According to PBEsol, γ-MoC (space group No. 187) has a volume of the conventional unit cell of 20.31 Å³ and a number of formula units Z of 1.
According to HSE06, ZrTiFe2H2 (space group C2/m) (remark: doubtful: the cells may be in different spin or electronic states, so their differences needn't come from the stated change) has a volume of the unit cell of 244.1 Å³ and a number of formula units Z of 4.
At the r²SCAN level, tetragonal CdAg2SiS4 (space group No. 121) shows a unit cell volume (Z = 2) of 356.4 Å³.
According to PBEsol, Al5PSb4 (space group R3m) has a volume of the conventional unit cell (hexagonal axes) of 819.3 Å³ and a number of atoms in the cell of 30.
According to HSE06, tetragonal NbLi3O8 (space group No. 121) has a volume of the unit cell (Z = 2) of 257.0 Å³.
According to PET-MAD-S 1.6+D3(BJ) (machine-learned potential), monoclinic GeSi3C3Sn (space group No. 8) has a unit cell volume (Z = 2) of 218.6 Å³ and a volume per atom of 13.66 Å³.
According to r2SCAN+U, triclinic V3Ca2Sr3O13 (space group No. 2) has a cell volume V (Z = 2) of 606.1 Å³.
According to r²SCAN, monoclinic Zn6SSe5 (space group No. 8) has a unit cell volume of 532.0 Å³ and a number of formula units Z of 2.